We ran r2SCAN meta-GGA on PtRu<sub>2</sub>Ta<sub>3</sub> in Cmmm, no. 65 and found that its mean Bader effective charge Q<sub>B</sub> of Ta is 1.18 e, its mean Bader effective charge Q<sub>B</sub> of Ru is -1.08 e and its mean Bader effective charge Q<sub>B</sub> of Pt is -1.38 e.
When CrO<sub>24</sub>P<sub>6</sub>V<sub>5</sub> in P1, no. 1 is calculated with r2SCAN+U, the mean Bader effective charge Q<sub>B</sub> of Cr is 2.00 e, the mean Bader effective charge Q<sub>B</sub> of V is 2.06 e, the mean Bader effective charge Q<sub>B</sub> of P is 3.90 e and the mean Bader effective charge Q<sub>B</sub> of O is -1.49 e.